Computed values

* FePd4Ni4 [I4/mmm, #139], -1.5% biaxial strain in the (110) plane: PET-OMat-S (machine-learned potential) E_strained − E_unstrained 3.735 meV/atom, mean in-plane normal stress in the tension-positive convention -3.140 GPa
* SO2 [P21]: CHGNet 0.3.0+D3(BJ) (machine-learned potential) lowest zone-centre optic mode frequency (negative when imaginary) 58.04 cm^-1
* ZnInPS [R3m]: r2SCAN S c-axis RMS displacement at 298 K 0.093 Å, root mean square atomic displacement (S, ⊥ c, 298 K) 0.097 Å
* C6H14Ge3N2O6 [P2_12_12, #18]: HSE06 theoretical lowest direct bandgap 5.54 eV, theoretical electronic band gap E_g with SOC included 5.53 eV